Computed values

With r2SCAN meta-GGA, we obtain for molybdenum gallium boride (MoGa2B) (P4/nmm, #129) a D_calc of 6.96 g/cm3, a formation energy ΔE_cp relative to the most competing phases of 319 meV atom⁻¹, a cohesive energy per atom of 4.33 eV atom⁻¹ and a DOS at the Fermi level of 0.45 per eV per atom.

Calculations on rhombohedral KNbO3 (R3m) with r2SCAN meta-GGA yield a D_calc of 4.594 g/cm3, an average nearest-neighbor distance of 2.065 angstrom, a lattice parameter a of 5.680 angstrom, a unit-cell parameter c of 6.985 angstrom and a mean bond length between the K site and its 6 nearest neighbours of 2.801 angstrom. Measurements on KNbO3 (rhombic, Amm2) find a density of 4.64 g/cm³.

Calculations on the Mn-Pt-Al compound Mn2PtAl (I4/mmm, #139) with r2SCAN meta-GGA yield a D_calc of 9.36 g/cm3, a formation energy ΔE_cp relative to the most competing phases of 113 meV atom⁻¹, a cohesive energy per atom of 4.45 eV atom⁻¹ and a DOS at the Fermi level of 0.39 per eV per atom.

With DFT (PBEsol), we obtain for the V-Mn-Co-Ga compound VMnCo4Ga2 (R3m, #160) (ordered R3m structure with 75% unlike-atom pairs) a D_calc of 8.774 g/cm3, an average nearest-neighbor distance of 2.425 angstrom, a lattice parameter a of 4.002 angstrom and a unit-cell parameter c of 39.38 angstrom.

With r2SCAN meta-GGA, we obtain for the Ti-Pt-Cu compound TiPtCu2 (P21/m, #11) a D_calc of 11.28 g/cm3, a cohesive energy per atom of 5.03 eV atom⁻¹ and a DOS at the Fermi level of 0.454 per eV per atom.

With r2SCAN meta-GGA, we obtain for ordered In0.75Al0.25N (Pm, #6) a D_calc of 6.268 g/cm3, an average nearest-neighbor distance of 2.021 angstrom, a lattice parameter a of 5.553 angstrom, a unit cell dimension b of 3.417 angstrom, a unit-cell parameter c of 5.969 angstrom and a lattice angle β of the conventional cell of 90.23 degrees.

Calculations on the Zr-Fe-Al compound Zr2Fe3Al (P63/mmc, #194) with DFT (PBEsol) yield a D_calc of 7.27 g/cm3, a formation energy ΔE_cp relative to the most competing phases of -41 meV atom⁻¹ and a DOS at the Fermi level of 0.66 per eV per atom.

Calculations on Al7P2As2Sb3 (I-4m2, #119) with r2SCAN meta-GGA yield a D_calc of 3.664 g/cm3, an average nearest-neighbor distance of 2.495 angstrom, a lattice parameter a of 4.126 angstrom, a unit-cell parameter c of 40.78 angstrom and a mean bond length between the Al site and its 4 nearest neighbours of 2.528 angstrom.